[HSE06 hybrid DFT] Ga4NAs3 (Pmm2): lowest zone-centre optic mode frequency (negative when imaginary) = 72.58 1/cm
[r2SCAN with HSE06 band edges] hexagonal H3O3Y (#176), O vacancy (V_O), in the growth limit that most favours this defect (remark: further charges may be stable): defect formation energy of the +2 charge state for E_F at the valence band edge = -3.53 eV, defect formation energy of the 0 charge state for E_F at the valence band edge = 2.21 eV
[r2SCAN+rVV10 with HSE06 band edges] Ba2Sb2Zn (#72), O replacing Sb (O_Sb), in the growth limit that most favours this defect (remark: further charges may be stable): defect formation energy of the +1 charge state for E_F at the valence band edge = 1.67 eV, defect formation energy of the 0 charge state for E_F at the valence band edge = 2.18 eV, defect formation energy of the -1 charge state for E_F at the valence band edge = 2.67 eV
[r2SCAN meta-GGA] BiHf2Rh2Sb (#6): 5d orbital population per Hf atom (occupied states) = 2.9, barycentre of the filled part of the Hf 5d band referenced to the valence band edge E_v = -2.43 eV, 4d orbital population per Rh atom (occupied states) = 8.4, barycentre of the filled part of the Rh 4d band referenced to the valence band edge E_v = -2.94 eV, 6s orbital population per Bi atom (occupied states) = 1.6, barycentre of the filled part of the Bi 6s band referenced to the valence band edge E_v = -11.70 eV